compound & symmetry & method & remark & result \\
\hline
Cl6FeZr & P312, trigonal & r2SCAN+U & the magnetic order is undecided & magnetic moment 4.0 μB/formula unit \\
CsF3Sn & Cmcm, orthorhombic & r2SCAN+rVV10 & - & magnetic moment per formula unit 0.00 μB \\
CN4Y2Zr3 & R3m, rhombohedral & r²SCAN & - & net moment 0.00 μB/formula unit \\
C2NbTa & P63/mmc, hexagonal & r²SCAN & - & total spin moment per formula unit 0.00 μB \\
KLiMnCl6 & P312 & EV93 & another spin order may be lower & magnetic moment 3.00 μB per formula unit \\
CdPd2Sr2 & Immm, orthorhombic & r²SCAN & - & magnetic moment 0.00 μB per formula unit \\
Lu3FeB7 & Cmcm & GGA-PBE & - & magnetic moment per formula unit 0.00 μB \\
CaGa4Pt & Cmcm, orthorhombic & r²SCAN & - & total spin moment per formula unit 0.00 μB \\
InNi2O8Sb3 & Ama2, orthorhombic & r²SCAN & - & net moment per formula unit 0.00 μB \\
FeGe2S5 & Ccc2, orthorhombic & r²SCAN & - & total magnetic moment 0.00 μB/formula unit \\
SrLaPrCo2ThO8 & P4bm & HSE & 4f moments left out & total magnetic moment 0.00 μB per formula unit \\
CoCuNi2 & P4/mmm, tetragonal & DFT-LDA & - & total spin moment 2.62 μB/formula unit \\
WMn2B2 & P4/m & r²SCAN & - & net magnetic moment per f.u. 4.14 μB \\
N8O2Sc2Zr7 & R-3m, rhombohedral & r²SCAN & - & total magnetic moment 0.00 μB per formula unit \\
Fe7Ni2Pd2Re3 & P4mm, tetragonal & GGA-PBEsol & another spin order may be lower & total spin moment per formula unit 15.60 μB \\
Mg2O6PbSn & R-3, rhombohedral & r2SCAN+rVV10 & - & net moment per formula unit 0.00 μB \\
Ag3Ba6Zn & P21/m, monoclinic & r²SCAN & - & magnetic moment 0.24 μB/formula unit \\
Fe2GeMn2P & P-6, hexagonal & r²SCAN & - & total magnetic moment 9.41 μB/formula unit \\
CsF9NaO2Y3 & P1, triclinic & r2SCAN+rVV10 & - & total moment μ_tot 0.00 μB per formula unit \\
NiAl2O5 & Pnnm & r2SCAN+U & - & magnetic moment 0.00 μB per formula unit \\
MnFeCo3Ni3 & P4mm & GGA-PBEsol & another spin order may be lower & total moment μ_tot 12.18 μB per formula unit \\
CsCu4S2Se & P4/mmm, tetragonal & r²SCAN & - & net magnetic moment 0.00 μB/formula unit \\
MnFePdNi9 & Amm2 & GGA-PBEsol & another spin order may be lower & magnetic moment 11.54 μB per formula unit \\
ThCr2Si2-type PrCo2Si2 & I4/mmm & GGA-PBE & other calculations of this phase find no net moment & total magnetic moment 1.93 μB/formula unit \\